Computed values

niobium gallium chloride (NbGaCl₆) in R3̄, no. 148 by PBEsol → Hill-averaged shear modulus GH 6.59 GPa, Hill Young's modulus EH 16.33 GPa, elastic constant C11 19.06 GPa, elastic constant C12 3.76 GPa, elastic constant C13 7.07 GPa
Al₄GaPAs₄ in Imm2, no. 44 by PBEsol → Hill-averaged shear modulus GH 41.30 GPa, Hill Young's modulus EH 104.6 GPa, Poisson's ratio (Voigt–Reuss–Hill average) 0.266, hardness (Vickers, empirical estimate) 6.236 GPa, vL (polycrystal) 5.860 km s⁻¹
indium aluminum antimonide (InAl₂Sb₃) in Imm2, no. 44 by LDA → Hill-averaged shear modulus GH 28.79 GPa, Hill Young's modulus EH 73.14 GPa, Poisson's ratio (Voigt–Reuss–Hill average) 0.270, hardness (Vickers, empirical estimate) 4.348 GPa, vL (polycrystal) 4.308 km s⁻¹
CdZn₅S₂Se₄ in P1, no. 1 by MACE-MPA-0 (machine-learned potential) → Hill-averaged shear modulus GH 24.92 GPa, Hill Young's modulus EH 65.22 GPa, Poisson's ratio (Voigt–Reuss–Hill average) 0.309, vL (polycrystal) 4.318 km s⁻¹, transverse wave speed cT in a polycrystalline solid 2.272 km s⁻¹, Debye temperature from elastic constants 264.1 K
Bi₂Se₂ICl in P3m1, no. 156, 1 + 1 superlattice by r2SCAN+D3(BJ) → Hill-averaged shear modulus GH 12.29 GPa, Hill Young's modulus EH 31.29 GPa, Poisson's ratio (Voigt–Reuss–Hill average) 0.273
Ir2CoPtSi2 in P3m1 by PET-OMat-S (machine-learned potential) → Hill-averaged shear modulus GH 46.32 GPa, Hill Young's modulus EH 129.8 GPa, elastic constant C11 322.4 GPa, elastic constant C12 254.8 GPa, elastic constant C13 166.0 GPa, elastic constant C33 238.3 GPa
Ag-Cu compound Ag₇Cu in Fm3̄m, no. 225 by GFN1-xTB (tight binding) → Hill-averaged shear modulus GH 23.44 GPa, Hill Young's modulus EH 65.61 GPa, elastic constant C11 129.2 GPa, elastic constant C12 98.68 GPa, elastic constant C44 31.24 GPa, Poisson's ratio (Voigt–Reuss–Hill average) 0.400
C₈H₅BrN₂O₆ in P1̄, no. 2 by rVV10 → Hill-averaged shear modulus GH 5.78 GPa, Hill Young's modulus EH 15.28 GPa, Poisson's ratio (Voigt–Reuss–Hill average) 0.322